Computed values

Within PBE, iron [Fm3̄m, cubic] (remark: doubtful) is found to have a cell volume V (4 atoms) of 41.51 Å³. Within LDA, Ti₃NbIn₂N₂ [P3m1, trigonal] is found to have a cell volume V (Z = 1) of 111.6 Å³. Sr2Sc2O5 [P4/mmm] was studied in BLYP, where its volume of the conventional unit cell (9 atoms) equals 137.2 Å³. Within r2SCAN+D4, C₂NS₂ [P2/c, monoclinic] is found to have a volume of the conventional unit cell of 344.6 Å³ and a number of atoms in the cell of 20. Within MACE-MPA-0+D3(BJ) (machine-learned potential), Si₃GeC₄ [P4̄3m, cubic] is found to have a unit-cell volume of 85.75 Å³, a number of formula units Z of 1 and a volume per atom of 10.72 Å³. Within r2SCAN, Ti₄Cu₅Ag₇ [P4̄3m, cubic] is found to have a cell volume (Z = 1) of 243.8 Å³. Within PET-MAD-S 1.6 (machine-learned potential), In₃Ga₂AlSb₆ [P3m1, trigonal] is found to have a unit cell volume (12 atoms) of 384.5 Å³. LuGaB₄ [Cmmm, orthorhombic] was studied in SevenNet-l3i5 (machine-learned potential), where its unit cell volume equals 243.3 Å³, its number of atoms in the cell equals 24 and its volume per atom equals 10.14 Å³. Within r2SCAN, Ta₇Si [I4/mmm, tetragonal] is found to have a conventional cell volume (16 atoms) of 280.8 Å³. Within PBEsol, ScZr₂N₃ [P3̄m1, trigonal] is found to have a volume of the conventional unit cell of 69.42 Å³ and a number of formula units Z of 1. Within r2SCAN, NiIr [P4/mmm, tetragonal] is found to have a unit-cell volume (2 atoms) of 24.89 Å³. NaBa₃Ru₂O₉ [P6₃/mmc, hexagonal] was studied in r2SCAN, where its conventional cell volume (30 atoms) equals 431.4 Å³. MnPdF4 [R-3] was studied in r2SCAN+U+rVV10, where its unit cell volume (hexagonal axes) equals 874.8 Å³ and its number of atoms in the cell equals 72. TiTaMoSi₆ [P2, monoclinic] was studied in PBEsol, where its cell volume V equals 124.1 Å³ and its number of formula units Z equals 1. NaYbS₂ [R3̄m, rhombohedral] was studied in rVV10, where its unit cell volume (hexagonal axes, 12 atoms) equals 267.8 Å³. Within r2SCAN, Mn3Co2Rh4Ge3 [P-3m1] is found to have a unit cell volume (Z = 1) of 157.7 Å³. ZnTaSbO₆ [F4̄3m, cubic] was studied in LDA+U, where its unit-cell volume (36 atoms) equals 464.5 Å³. Hf₃Ni₂IrGa₃ [P6̄2m, hexagonal] was studied in r2SCAN, where its unit-cell volume equals 142.4 Å³ and its number of formula units Z equals 1. Within r2SCAN, Sr₂Au₆GaSn [Pmmn, orthorhombic] is found to have a unit cell volume (20 atoms) of 478.4 Å³ and a volume per atom of 23.92 Å³. Within r2SCAN, La₃Pt₃InGa₂ [Amm2, orthorhombic] is found to have a cell volume (18 atoms) of 405.1 Å³. NaAuTe₂O₈ [C2/m, monoclinic] was studied in r2SCAN, where its unit cell volume (24 atoms) equals 337.7 Å³ and its volume per atom equals 14.07 Å³. Within PET-MAD-S 1.6 (machine-learned potential), B1 hafnium nitride is found to have a unit cell volume of 92.96 Å³, a number of formula units Z of 4 and a volume per atom of 11.62 Å³. NbHf₂MoC₄ [Cmm2, orthorhombic] was studied in LDA, where its cell volume V (16 atoms) equals 184.3 Å³. Within r2SCAN+U, NiFe₃O₅F [C2, monoclinic] is found to have a unit-cell volume of 410.8 Å³ and a number of formula units Z of 4.